DFT results

Within LDA, the point defect Ge(S) in 2H-NbS2 (25% Ge-doped) is found to have a density of states within about 0.4 eV of the Fermi energy of 0.526 states/eV per atom.
intermetallic Fe4GaZn [#2] was studied in LDA, where its density of states within about 0.4 eV of the Fermi energy equals 0.502 states/eV per atom, its spin polarization ratio near the Fermi energy equals -7.63 % and its largest single-site spin moment (m_max) equals 2.344 μ_B.
The point defect V(Ca)^{0} (8-fold site) in intermetallic Ca3IrSn3 [#2] (supercell of 28 atoms) was studied in HSE06, where its density of states within about 0.4 eV of the Fermi energy equals 0.382 states/eV per atom.
A neutral Al-on-La antisite (next to 2 Al, 6 Ga and 4 La) in La3Ga3Al [P-1] (28-atom cell) was studied in PBEsol, where its density of states within about 0.4 eV of the Fermi energy equals 0.592 states/eV per atom.